Computed values

We ran r²SCAN+rVV10 on elemental nitrogen (N) [P42/mnm, tetragonal] and found that its formation energy from the elements is 0.0 eV atom⁻¹. We ran DFT-LDA on ordered Mg0.125Hg0.875S0.5Se0.5 [P3m1, trigonal] (remark: doubtful: it includes the strain energy of another functional's geometry) and found that its formation energy from the elements is -0.3 eV atom⁻¹. We ran r2SCAN meta-GGA on kagome metal CsTi3Bi5 and found that its formation energy from the elements is -0.4 eV atom⁻¹. We ran r2SCAN meta-GGA on Ge7Si [P-4m2] and found that its formation energy from the elements is 0.0 eV atom⁻¹.